First-principles data

1. orthorhombic intermetallic ZrNbCo (Fmmm, no. 69): DFT (r2SCAN) net magnetization 0.00 μ_B/atom
2. trigonal strontium manganese arsenide (SrMn₂As₂) (P3̄m1, no. 164): optB86b-vdW (remark: in its own antiferromagnetic order) net magnetization 0.00 μ_B/atom
3. rhombohedral titanium iron oxide (TiFeO₃) (R3c, no. 161): MS1 net magnetization 0.00 μ_B/atom
4. monoclinic thallium lanthanum neptunium sulfide (Tl₂LaNpS₄) (P2/m, no. 10): r2SCAN+rVV10 net magnetization 0.00 μ_B/atom
5. orthorhombic manganese nickel oxide (MnNiO₂) (Cmmm, no. 65): DFT (r2SCAN) (remark: doubtful) net magnetization 1.23 μ_B/atom
6. orthorhombic intermetallic FeNiIr (Imm2, no. 44): DFT (r2SCAN) net magnetization 0.00 μ_B/atom
7. rhombohedral intermetallic Zr₂NbMn₉ (R3̄m, no. 166): DFT (r2SCAN) net magnetization 0.00 μ_B/atom
8. tetragonal intermetallic RhCo₂Ni₂Al₅ (P4/mmm, no. 123), (1 1 0) slab, thickness t = 6.1 Å: DFT (r2SCAN) net magnetization 0.15 μ_B/atom
9. tetragonal ruthenium niobium oxide (RuNbO₄) (I4₁md, no. 109): DFT (r2SCAN) net magnetization 0.17 μ_B/atom
10. cubic intermetallic Sc₂OsRh (Fm3̄m, no. 225): DFT (r2SCAN) net magnetization 0.00 μ_B/atom
11. monoclinic Ni1 P1 S3 (C2/m, no. 12), +3% strain applied along the [100] axis: DFT-LDA net magnetization 0.00 μ_B/atom
12. cubic sodium lead manganese hydride (NaPbMnH₆) (F4̄3m, no. 216): DFT (PBEsol) net magnetization 0.22 μ_B/atom
13. orthorhombic europium magnesium silicide (Eu₃Mg₅Si₅) (Pnma, no. 62): DFT (r2SCAN) net magnetization 1.62 μ_B/atom
14. orthorhombic intermetallic Fe₂NiPt₆ (Fmmm, no. 69): DFT (r2SCAN) net magnetization 1.08 μ_B/atom
15. Sc4VC4 (C2/m): DFT (r2SCAN) (remark: the magnetic order is undecided) net magnetization 0.11 μ_B/atom
16. η-Mn₃N₂, -0.8% strain applied along the [001] axis: r2SCAN+rVV10 net magnetization 0.00 μ_B/atom
17. orthorhombic potassium uranium oxide (K₂U₇O₂₂) (Pbam, no. 55): DFT (r2SCAN) (remark: the magnetic order is undecided) net magnetization 0.00 μ_B/atom
18. layered LiCrO₂ (R3̄m, no. 166): r2SCAN+U net magnetization 0.00 μ_B/atom
19. Cu₂MnAl Heusler alloy: DFT (PBE) net magnetization 0.88 μ_B/atom; vs expt.: saturation moment per atom 1.02 μB (printed as average moment per Mn atom)
20. tetragonal gallium aluminum phosphide (Ga₃AlP₄) (I4̄2m, no. 121): DFT (r2SCAN) net magnetization 0.00 μ_B/atom
21. monoclinic Ag3 F6 I2 Os1 (C2/m, no. 12): DFT (r2SCAN) net magnetization 0.00 μ_B/atom
22. Ra3TiNb2O9 (C2/m): r2SCAN+U net magnetization 0.00 μ_B/atom
23. hexagonal lanthanum palladium antimonide (La₆PdSb₂) (P6̄2m, no. 189): r2SCAN+rVV10 net magnetization 0.09 μ_B/atom
24. Mn3FeIr2 (Amm2): DFT (r2SCAN) (remark: the magnetic order is undecided) net magnetization 0.11 μ_B/atom